First-principles data

r²SCAN+rVV10 with HSE06 band edges run on potassium bismuth disulfide (space group R-3m, no. 166), K-on-Bi antisite, growth conditions most conducive to defect formation (remark: further charges may be stable) finished: E_form at the VBM (q = -1) = 2.54 eV, E_form at the VBM (q = -2) = 2.77 eV
r²SCAN+rVV10 with HSE06 band edges run on BaCaMgAsP (space group Cmc2_1, no. 36), C-on-P substitution, growth conditions most conducive to defect formation finished: E_form at the VBM (q = 0) = 2.26 eV, E_form at the VBM (q = -1) = 2.90 eV
r²SCAN with HSE06 band edges run on clinoenstatite-type magnesium metagermanate, Ge self-interstitial, growth conditions most conducive to defect formation (remark: further charges may be stable) finished: E_form at the VBM (q = +3) = -1.76 eV, E_form at the VBM (q = +2) = -0.30 eV, E_form at the VBM (q = +1) = 3.00 eV, E_form at the VBM (q = 0) = 5.84 eV
r²SCAN+rVV10 with HSE06 band edges run on CaAl2Si2-type BaCd2As2, As self-interstitial, growth conditions most conducive to defect formation (remark: further charges may be stable) finished: E_form at the VBM (q = +3) = 1.86 eV, E_form at the VBM (q = +2) = 1.90 eV, E_form at the VBM (q = +1) = 1.97 eV, E_form at the VBM (q = 0) = 2.51 eV, E_form at the VBM (q = -1) = 3.07 eV, E_form at the VBM (q = -2) = 5.00 eV
r²SCAN with HSE06 band edges run on CuGa2AsS2 (space group I-4m2, no. 119), As vacancy defect, growth conditions most conducive to defect formation finished: E_form at the VBM (q = +1) = 1.58 eV, E_form at the VBM (q = -1) = 2.25 eV, E_form at the VBM (q = -2) = 3.73 eV, E_form at the VBM (q = -3) = 5.47 eV
r²SCAN with HSE06 band edges run on silver metasilicate (space group P2_12_12_1, no. 19), As-on-Si substitution, atomic chemical potentials pinned by the products of host decomposition finished: E_form at the VBM (q = 0) = 1.97 eV, E_form at the VBM (q = -1) = 3.96 eV
r²SCAN with HSE06 band edges run on MgZn2(AsO4)2 (space group P21/c), Zn on Mg's site, in the growth that favours it most finished: E_form at the VBM (q = 0) = 0.17 eV, E_form at the VBM (q = -1) = 6.00 eV
r²SCAN with HSE06 band edges run on K3VO3S (space group P2_1/m, no. 11), K vacancy defect, site 2e, (x, y, z) = (0.72, 0.25, 0.22), μ limit with the lowest defect E_form (remark: further charges may be stable) finished: E_form at the VBM (q = 0) = 1.61 eV, E_form at the VBM (q = -1) = 2.74 eV
r²SCAN with HSE06 band edges run on PtSnTe (platinum tin telluride) (space group Pca2_1, no. 29), H at an interstitial site, growth conditions most conducive to defect formation finished: E_form at the VBM (q = +1) = 1.08 eV, E_form at the VBM (q = 0) = 1.24 eV
r²SCAN with HSE06 band edges run on AgInW2O8 (space group P2/c), Ni on In's site, in the growth that favours it most finished: E_form at the VBM (q = -1) = 2.19 eV, E_form at the VBM (q = -3) = 9.76 eV
r²SCAN with HSE06 band edges run on Ga4SnO7 (gallium tin oxide) (space group Pmn2_1, no. 31), F-on-O substitution, 4b (0.14 0.18 0.65), allowed μ_i giving the lowest defect E_form finished: E_form at the VBM (q = +1) = -1.79 eV, E_form at the VBM (q = -1) = 3.40 eV
r²SCAN+rVV10 with HSE06 band edges run on SbSe2 (space group C2/m, no. 12), F-on-Se substitution, Wyckoff 4i, x = 0.35, y = 0, z = 0.4, growth conditions giving the defect its lowest formation energy finished: E_form at the VBM (q = +1) = 0.06 eV, E_form at the VBM (q = -1) = 2.18 eV
r²SCAN+rVV10 with HSE06 band edges run on Ca-Ag-Bi compound CaAgBi (space group P6_3mc, no. 186), Ca vacancy defect, growth conditions most conducive to defect formation finished: E_form at the VBM (q = 0) = 0.06 eV, E_form at the VBM (q = -1) = 0.07 eV, E_form at the VBM (q = -2) = 0.09 eV
r²SCAN+rVV10 with HSE06 band edges run on Tb2SiCl2 (space group P-3m1, no. 164), Tb vacancy defect, growth conditions most conducive to defect formation finished: E_form at the VBM (q = +3) = 3.47 eV, E_form at the VBM (q = +2) = 3.50 eV, E_form at the VBM (q = +1) = 3.66 eV, E_form at the VBM (q = 0) = 3.84 eV
r²SCAN with HSE06 band edges run on Sm2O2(CN2) (space group P-3m1, no. 164), O self-interstitial, growth conditions most conducive to defect formation finished: E_form at the VBM (q = 0) = 5.19 eV, E_form at the VBM (q = -1) = 7.26 eV, E_form at the VBM (q = -2) = 9.12 eV
r²SCAN+rVV10 with HSE06 band edges run on TiGeTe6 (space group C2/m), I on Te's site, site 4i at 0.35 0 0.98, in the growth that favours it most finished: E_form at the VBM (q = +1) = 0.72 eV, E_form at the VBM (q = 0) = 1.28 eV, E_form at the VBM (q = -1) = 1.84 eV